Computed values

## Sr2AgBi intermetallic (#123)
r2SCAN+rVV10 results
reflectivity (450 nm): 43 %
reflectivity (550 nm): 43 %
reflectivity (633 nm): 44 %
reflectivity (650 nm): 45 %

## Pd6Au2Ga intermetallic (#136)
r2SCAN results
reflectivity (450 nm): 53 %
reflectivity (550 nm): 60 %
reflectivity (633 nm): 62 %
reflectivity (650 nm): 62 %

## strontium zinc germanide (SrZnGe2) (#63)
r2SCAN results
reflectivity (450 nm): 43 %
reflectivity (550 nm): 49 %
reflectivity (633 nm): 53 %
reflectivity (650 nm): 54 %

## SrPd4AlSn2 intermetallic (#166)
r2SCAN results
reflectivity (450 nm): 38 %
reflectivity (550 nm): 60 %
reflectivity (633 nm): 69 %
reflectivity (650 nm): 70 %

## Sr2Ir2Ga intermetallic (#15)
r2SCAN results
reflectivity (450 nm): 43 %
reflectivity (550 nm): 46 %
reflectivity (633 nm): 44 %
reflectivity (650 nm): 44 %

## CaMgPt2Ga4 intermetallic (#38)
r2SCAN results
reflectivity (450 nm): 51 %
reflectivity (550 nm): 59 %
reflectivity (633 nm): 60 %
reflectivity (650 nm): 60 %

## YMgGa3 intermetallic (#119)
r2SCAN results
reflectivity (450 nm): 52 %
reflectivity (550 nm): 60 %
reflectivity (633 nm): 58 %
reflectivity (650 nm): 58 %

## Bi2Ba7SbO2 (#139)
r2SCAN+rVV10 results
reflectivity (450 nm): 32 %
reflectivity (550 nm): 33 %
reflectivity (633 nm): 29 %
reflectivity (650 nm): 29 %

## PdPt2Al2 intermetallic (#127)
r2SCAN results
reflectivity (450 nm): 48 %
reflectivity (550 nm): 48 %
reflectivity (633 nm): 59 %
reflectivity (650 nm): 60 %

## Mg2ZrGa intermetallic (#123)
r2SCAN results
reflectivity (450 nm): 48 %
reflectivity (550 nm): 50 %
reflectivity (633 nm): 51 %
reflectivity (650 nm): 52 %

## Zr2TiPd3 intermetallic (#65)
r2SCAN results
reflectivity (450 nm): 40 %
reflectivity (550 nm): 49 %
reflectivity (633 nm): 58 %
reflectivity (650 nm): 59 %

## lanthanum rhodium iridium boride (La2Rh2Ir3B4) (#69)
r2SCAN results
reflectivity (450 nm): 47 %
reflectivity (550 nm): 49 %
reflectivity (633 nm): 54 %
reflectivity (650 nm): 54 %

## MnTiN2 (I41/amd)
r2SCAN results
reflectivity (450 nm): 28 %
reflectivity (550 nm): 33 %
reflectivity (633 nm): 48 %
reflectivity (650 nm): 49 %

## ZnGa3Al3 intermetallic (#176)
r2SCAN results
reflectivity (450 nm): 96 %
reflectivity (550 nm): 96 %
reflectivity (633 nm): 96 %
reflectivity (650 nm): 96 %

## MgTiNiZn intermetallic (#216)
r2SCAN results
reflectivity (450 nm): 50 %
reflectivity (550 nm): 51 %
reflectivity (633 nm): 50 %
reflectivity (650 nm): 51 %

## hafnium iridium boride (Hf2IrB2) (#127)
r2SCAN results
reflectivity (450 nm): 44 %
reflectivity (550 nm): 50 %
reflectivity (633 nm): 55 %
reflectivity (650 nm): 56 %

## InGa2Sn (P4/mmm)
r2SCAN results
reflectivity (450 nm): 89 %
reflectivity (550 nm): 88 %
reflectivity (633 nm): 88 %
reflectivity (650 nm): 89 %

## nickel copper silicide (Ni4Cu2Si7) (#12)
r2SCAN results
reflectivity (450 nm): 50 %
reflectivity (550 nm): 50 %
reflectivity (633 nm): 47 %
reflectivity (650 nm): 47 %

## Ca3Pt4In7 intermetallic (#12)
r2SCAN results
reflectivity (450 nm): 57 %
reflectivity (550 nm): 66 %
reflectivity (633 nm): 69 %
reflectivity (650 nm): 69 %

## yttrium tantalum ruthenium boride (Y2TaRu5B2) (#127)
r2SCAN results
reflectivity (450 nm): 52 %
reflectivity (550 nm): 49 %
reflectivity (633 nm): 44 %
reflectivity (650 nm): 43 %

## praseodymium nickel germanide (PrNiGe3) (#65)
r2SCAN results
reflectivity (450 nm): 48 %
reflectivity (550 nm): 52 %
reflectivity (633 nm): 54 %
reflectivity (650 nm): 55 %

## Mg5Au4In intermetallic (#123)
r2SCAN results
reflectivity (450 nm): 85 %
reflectivity (550 nm): 87 %
reflectivity (633 nm): 89 %
reflectivity (650 nm): 89 %

## TaNbC (C2/m)
r2SCAN results
reflectivity (450 nm): 49 %
reflectivity (550 nm): 50 %
reflectivity (633 nm): 52 %
reflectivity (650 nm): 52 %

## strontium palladium copper arsenide (Sr2Pd4CuAs3) (#115)
r2SCAN results
reflectivity (450 nm): 44 %
reflectivity (550 nm): 48 %
reflectivity (633 nm): 49 %
reflectivity (650 nm): 48 %